First-principles data

Task: estimate the r²SCAN+rVV10 result for a-Sb27Ge8Se57Te8 (remark: a learned potential made the glass).
Answer: density d 4.99 g/cm^3

Q: What does r²SCAN give for Ba2Ag(BO3)2 (C2/m)?
A: The magnetic moment per atom is 0.00 μB/atom.

Q: What does r²SCAN+rVV10 give for C14H15BrN2O4 (P21)?
A: The E_above_hull is 253 meV atom⁻¹, the energy of cohesion is 4.84 eV per atom and the ρ_calc is 1.64 g/cm^3.

Task: estimate the r²SCAN result for P substituting for Te (site 3 of 3) in Y8Sb3Te4 (C2/m) (1 in 8).
Answer: lattice constant a 12.18 angstrom, length of lattice vector b 12.18 angstrom, unit-cell parameter c 8.603 angstrom, average distance from the dopant site to its 6 nearest neighbors 2.810 angstrom and relative change in volume per atom -1.274 %

Q: What does r²SCAN give for BaAg2Ga (P63/mmc) (remark: metallic, and in good metals electrons carry most of the heat)?
A: The bulk/shear modulus ratio is 2.50, the longitudinal elastic wave velocity (vl) is 3.21 km s⁻¹, the transverse sound velocity is 1.64 km s⁻¹, the average speed of sound is 1.84 km s⁻¹, the θD is 183 K and the minimum lattice thermal conductivity κ_min is 0.41 W m-1 K-1.

Task: estimate the r²SCAN+U result for Ba2MnO4 (I4/mmm) (absolute temperature 300 K).
Answer: phonon thermal conductivity along the a axis 7.4 W m-1 K-1, LTC along the b-axis 7.4 W m-1 K-1 and c-axis lattice thermal conductivity 2.9 W m-1 K-1

Q: What does PET-OMAD-S (machine-learned potential) give for Ti4CSb2N (P-3m1)?
A: The single-crystal elastic constant C44 is 93.38 GPa, the Poisson's ratio (Voigt–Reuss–Hill average) is 0.287, the polycrystalline longitudinal elastic wave velocity vl is 6.103 km s⁻¹, the shear sound speed (polycrystalline) is 3.333 km s⁻¹ and the Debye temperature from elastic wave velocities is 455.8 K.

Task: estimate the r²SCAN result for Ta7Ir6B8 (P6/m).
Answer: rigidity modulus 145 GPa, Young's modulus (Y) 379 GPa, Poisson's ratio ν 0.30, ρ_calc 16.7 g/cm^3, inverse volume compressibility 321 GPa and A^U 1.5

Task: estimate the r²SCAN result for ordered BaHf0.5Ti0.5N2 (P4mm) (remark: signs depend on the cell's orientation).
Answer: piezoelectric matrix element e15 (stress-charge form) 0.01 C/m², piezoelectric matrix element e31 (stress-charge form) 0.61 C/m² and piezoelectric matrix element e33 (stress-charge form) -0.87 C/m²

Q: What does PET-OMat-S (machine-learned potential) give for CoPb2 (C2/m) (remark: without LO-TO splitting)?
A: The ω_max(Γ) is 173 cm⁻¹.

Q: What does r²SCAN + SOC give for hole carriers in Ba5SrO6 (C2/m)?
A: The 900 K Seebeck coefficient when doped to 1e+18 carriers per cubic centimeter is 826 μV/K, the 900 K Seebeck coefficient when doped to 1e+19 carriers per cubic centimeter is 628 μV/K, the 900 K Seebeck coefficient when doped to 1e+20 carriers per cubic centimeter is 430 μV/K and the 900 K Seebeck coefficient when doped to 1e+21 carriers per cubic centimeter is 236 μV/K.

Task: estimate the r²SCAN result for Ti5Co4Al (P4/mmm).
Answer: average volume per atom 13.9 A^3/atom

Task: estimate the r²SCAN result for CrPt5 (Cmmm).
Answer: Fermi-level density of states g(EF) in the presence of SOC 1.20 per eV per atom and cohesive energy with SOC 5.10 eV per atom

Q: What does r²SCAN+rVV10 give for Rb(O2)F2 (P-1)?
A: The in-plane me* is 37 mₑ, the conduction-band density-of-states effective mass is 23 mₑ, the NC (300 K) is 2.8e+21 cm^-3, the energy of the next same-spin conduction band above the lowest conduction band is 0.65 eV, the effective hole mass is 9.7 mₑ and the in-plane hole effective mass is 9.9 mₑ.

Q: What does r²SCAN with HSE06 band edges give for the 4H-SiC(0001)/YAs interface (remark: this method failed its lab check)?
A: The Schottky barrier Φn is 1.68 eV and the Schottky barrier Φp is 1.45 eV.

Task: estimate the r²SCAN with HSE06 band edges result for a Mn_Ta center in M'-LuTaO4 (remark: further charges may be stable).
Answer: (+/0) donor level above the valence band 1.10 eV, (+/0) donor level below the conduction band 4.65 eV, (0/-) acceptor level above the valence band 1.84 eV, (0/-) acceptor level below the conduction band 3.91 eV, (-/2-) double acceptor level above the valence band 3.50 eV and (-/2-) double acceptor level below the conduction band 2.25 eV